crystal, space group, functional, result
CdO, P4/nmm, rVV10, cell volume 58.74 Å³; number of atoms in the cell 4
TaAlCaO₅, C2/c, DFT-r2SCAN, cell volume (32 atoms) 402.9 Å³
Fe₂LiCl₆, C2, r2SCAN+U+rVV10, cell volume 850.7 Å³; number of atoms in the cell 36
A15 AuTa₃, -, DFT (LDA), cell volume (Z = 2) 135.5 Å³
Sn₂Be₂AsP₃, C2, DFT-HSE06, cell volume 324.2 Å³; number of formula units Z 2
Zr₅Si, Cmmm, DFT-r2SCAN, cell volume 251.8 Å³; number of formula units Z 2
Au₃AsS₄, I4̄2m, DFT-r2SCAN, cell volume (Z = 2) 354.2 Å³; volume per atom 22.14 Å³
Ni2GeSi, Pmm2, PET-OMat-S (machine-learned potential), cell volume 49.63 Å³; number of atoms in the cell 4
Ta₂SrK₂O₇, I4/mmm, DFT (LDA), cell volume (24 atoms) 330.3 Å³; volume per atom 13.76 Å³
W₂Ti, I4/mmm, EAM (force field), cell volume (Z = 2) 98.13 Å³
BeZnSi₂O₆, R3̄, r2SCAN+rVV10, cell volume (hexagonal axes) 2246 Å³; number of formula units Z 18
MgBaO₂, P3₁21, DFT-PBEsol, cell volume (Z = 3) 200.5 Å³